DFT results

formula, space group, system, theory, result
Nb4FeIr3, No. 139, -, PBEsol+DMFT, electronic specific heat coefficient Cel/T 24.064 mJ/(mol K²)
PbZn15Ta8N24, No. 1, element: Pb, "a learned potential, harmonic, at constant volume, without any electrons' part, on a structure that the potential relaxed and DFT didn't", harmonic heat capacity at 298 K by a learned potential 912 J/(mol K)
Ca3CoC4, No. 12, -1% (100) biaxial strain, PBEsol+DMFT, electronic specific heat coefficient Cel/T 18.656 mJ/(mol K²)
Ag4Si, No. 114, -, r2SCAN, energy above the ground-state hull 107 meV atom⁻¹; cohesive energy 3.12 eV atom⁻¹; total DOS at the Fermi energy 0.08 per eV per atom; γ_band 0.95 mJ/(mol K²); mass density 8.69 g/cm3